According to r2SCAN+U, monoclinic GdYb2VO6 [No. 12] has a calculated E_gap with SO coupling of 0.00 eV.

At the r²SCAN level, tetragonal SrPdPtGa2 [No. 129] shows a calculated E_gap with SO coupling of 0.00 eV.

At the r²SCAN level, Sr2Ir2Zn [Immm] shows a calculated E_gap with SO coupling of 0.00 eV.

According to HSE, rhombohedral titanium disulphide (TiS2) [No. 166] has a calculated E_gap with SO coupling of 0.54 eV. Experiment gives TiS2 (1T, P-3m1) a band gap of 0.17 eV.

According to r²SCAN, LaIrPd2Al4 [R-3m] has a calculated E_gap with SO coupling of 0.00 eV.

According to r²SCAN, tetragonal Sr2Pd3PtAs4 [No. 115] has a calculated E_gap with SO coupling of 0.00 eV.

At the HSE level, a chemically disordered alloy of Cd0.9Mg0.1CN2 [No. 166] shows a calculated E_gap with SO coupling of 3.69 eV, a calculated lowest direct bandgap of 3.77 eV and a calculated band-gap bowing of 1.46 eV.

According to r²SCAN, ScCu2Au [I4/mmm] has a calculated E_gap with SO coupling of 0.00 eV.

According to r2SCAN+rVV10, Ba3Zn2Sb4 [C2/m] has a calculated E_gap with SO coupling of 0.00 eV.

At the HSE level, orthorhombic CaY2Te3 [No. 71] shows a calculated E_gap with SO coupling of 0.00 eV.

At the HSE level, tetragonal Ag2AuSb [No. 139] shows a calculated E_gap with SO coupling of 0.00 eV.

According to r²SCAN, Fe2NiIr5 [I4/mmm] has a calculated E_gap with SO coupling of 0.00 eV.

According to r2SCAN+U, tetragonal tungsten(IV) oxide (WO2) [No. 136] has a calculated E_gap with SO coupling of 0.00 eV.

At the r²SCAN level, monoclinic ZrPd2Au6 [No. 12] shows a calculated E_gap with SO coupling of 0.00 eV.

At the r2SCAN+rVV10 level, BaInBi2 [P4/nmm] shows a calculated E_gap with SO coupling of 0.00 eV.

According to r2SCAN's bands with HSE06's correction to the gap (with spin-orbit coupling), BaSr2AlO4F [I4/mcm] (temperature: 600, carriers: electrons, doping: 19) has a calculated E_gap with SO coupling of 6.12 eV.